{"formula": "Ba3In2As4", "sg": "C2/c, monoclinic", "case": "calculated at 300 K", "xc": "r2SCAN+rVV10", "percentage ratio of third-order to harmonic forces under classical thermal sampling": 20, "percentage contribution of four-phonon processes to the scattering of heat-carrying phonons": 10, "tunnelling contribution as a percentage of thermal conductivity": 13}
{"formula": "YAgOSe", "sg": "R-3m, rhombohedral", "xc": "DFT-PBEsol", "CBM effective mass [mₑ]": 0.29}
{"formula": "Mg2GeSiN4", "sg": "Pmn2_1, orthorhombic", "case": "missing N atom, 2a site at x = 0, y = 0.64, z = 0.65, growth conditions giving the lowest defect formation energy", "xc": "r2SCAN with HSE06 band edges", "remark": "further charges may be stable", "midgap formation energy [eV]": 2.15}
{"formula": "Ca4HfNb3N8", "sg": "R-3m, rhombohedral", "case": "O atom occupying a N lattice site (next to 3 Ca and 3 Nb), with 12.5% oxygen", "xc": "DFT (r2SCAN)", "unit cell dimension a [Å]": 6.416, "length of lattice vector c [Å]": 16.60, "average bond length at the dopant site (6 nearest neighbors) [Å]": 2.360, "ΔV/V (per-atom volumes) [%]": 0.236}
{"formula": "Ce2H2ICl3", "sg": "P3m1", "xc": "r2SCAN+rVV10", "modulus of the Ce atomic spin moment with SO coupling [μB]": 0.92, "net spin moment with SOC [μB per formula unit]": 1.98}
{"formula": "Ca3Ni2Cu2P4", "sg": "P-3m1, trigonal", "xc": "DFT (r2SCAN)", "electronic DOS at the Fermi energy [per eV per atom]": 0.32}
{"formula": "Mg5Au", "sg": "Cmcm, orthorhombic", "xc": "DFT (r2SCAN)", "plasma frequency [eV]": 5.98, "rms Fermi velocity ⟨v_F²⟩^(1/2) [×10⁵ m/s]": 8.71, "ρλ [×10⁻¹⁶ Ω m²]": 12.8, "minimum unscreened plasma frequency [eV]": 5.26, "largest intraband plasma frequency [eV]": 6.76, "resistivity–mean free path product along the best axis [×10⁻¹⁶ Ω m²]": 10.3}
{"formula": "CoPt", "sg": "P-3m1, trigonal", "case": "(0001) in-plane biaxial strain of +0.5%", "xc": "DFT-PBEsol", "remark": "doubtful", "MCA energy (positive for easy-axis anisotropy) [meV/atom]": 0.023, "magnetocrystalline anisotropy energy per unit volume (positive values favor an easy axis) [MJ/m³]": 0.278, "experimental value": "unstrained CoPt (L1_0): magnetic anisotropy constant = 4.9 MJ/m³ (298 K, uniaxial constant Ku)"}